We ran PET-OMat-S (machine-learned potential) on MnNiGeSn [F-43m] and found that its volume of the unit cell (Z = 4) is 264.5 Å³ and its volume per atom is 16.53 Å³.
We ran r2SCAN on Y2AcS4 [Cmcm] and found that its volume of the unit cell is 694.1 Å³ and its number of formula units Z is 4.
We ran r²SCAN+rVV10 on Cs2Ag2PaSe4 [C2/m] and found that its volume of the unit cell is 538.4 Å³, its number of formula units Z is 2 and its volume per atom is 29.91 Å³.
When RbAsTe2 [R3m] is calculated with PBEsol+D3(BJ), the volume of the unit cell (hexagonal axes, Z = 3) is 381.4 Å³ and the volume per atom is 31.78 Å³.
When Pd6In2Bi [P-62m] is calculated with r2SCAN, the volume of the unit cell (Z = 1) is 157.5 Å³.
When K4TlNp3O12 [Im-3m] is calculated with r²SCAN+U, the volume of the unit cell is 636.0 Å³, the number of formula units Z is 2 and the volume per atom is 15.90 Å³.
When Sr2NpSe4 [Pbam] is calculated with r²SCAN+rVV10, the volume of the unit cell (14 atoms) is 417.5 Å³.
We ran TM on YOs2Al2B [P4/mmm] and found that its volume of the unit cell is 94.48 Å³ and its number of atoms in the cell is 6.